DFT results

With r²SCAN, harmonic, we obtain for orthorhombic PdGe2 (Pnnm) an upper-to-lower edge frequency ratio of the lowest phonon band gap (r2SCAN, 1 if no gap) of 1, a r2SCAN-calculated energy of zero-point motion of 27.5 meV/atom and a vib. entropy (298 K, r2SCAN) of 108.0 J/(mol K).

Calculations on orthorhombic Gd3SbO7 (Cmcm) with harmonic phonons (r²SCAN, with PBEsol's Born charges) yield an upper-to-lower edge frequency ratio of the lowest phonon band gap (r2SCAN, 1 if no gap) of 1.01, a r2SCAN-calculated energy of zero-point motion of 60.3 meV/atom, a vib. entropy (298 K, r2SCAN) of 244 J/(mol K) and a constant-volume heat capacity at 298 K (r2SCAN, harmonic approximation) of 218 J/(mol K).

Calculations on monoclinic Ca2Pd2In (C2/c) with r²SCAN, harmonic yield an upper-to-lower edge frequency ratio of the lowest phonon band gap (r2SCAN, 1 if no gap) of 1, a r2SCAN-calculated energy of zero-point motion of 23.4 meV/atom and a vib. entropy (298 K, r2SCAN) of 199.0 J/(mol K).

With harmonic phonons (r²SCAN, with PBEsol+U's Born charges), we obtain for tetragonal NiNbO4 (I41md) an upper-to-lower edge frequency ratio of the lowest phonon band gap (r2SCAN, 1 if no gap) of 1.11, a r2SCAN-calculated energy of zero-point motion of 68.9 meV/atom, a vib. entropy (298 K, r2SCAN) of 106.8 J/(mol K) and a constant-volume heat capacity at 298 K (r2SCAN, harmonic approximation) of 112.8 J/(mol K).

With r²SCAN, harmonic, we obtain for orthorhombic Co2P an upper-to-lower edge frequency ratio of the lowest phonon band gap (r2SCAN, 1 if no gap) of 1.04, a r2SCAN-calculated energy of zero-point motion of 49.0 meV/atom, a vib. entropy (298 K, r2SCAN) of 69.9 J/(mol K) and a volumetric heat capacity at 298 K in the harmonic approximation (r2SCAN) of 3.36 MJ/(m³·K). Measurements on Co2P (Pnma) find a standard entropy of 77.4 J/(mol K) (rhomb, 298 K).

Calculations on Be7PbSn8As16 (I-4) with r²SCAN, harmonic yield an upper-to-lower edge frequency ratio of the lowest phonon band gap (r2SCAN, 1 if no gap) of 1.81, a r2SCAN-calculated energy of zero-point motion of 39.5 meV/atom and a vib. entropy (298 K, r2SCAN) of 1024 J/(mol K).

With r²SCAN, harmonic, we obtain for hexagonal SrAg5 (P6/mmm) an upper-to-lower edge frequency ratio of the lowest phonon band gap (r2SCAN, 1 if no gap) of 1, a r2SCAN-calculated energy of zero-point motion of 18.3 meV/atom and a vib. entropy (298 K, r2SCAN) of 276.0 J/(mol K).

Calculations on monoclinic La4Cu2Te3 (C2/m) with r²SCAN, harmonic yield an upper-to-lower edge frequency ratio of the lowest phonon band gap (r2SCAN, 1 if no gap) of 1.07, a r2SCAN-calculated energy of zero-point motion of 19.1 meV/atom and a vib. entropy (298 K, r2SCAN) of 400.5 J/(mol K).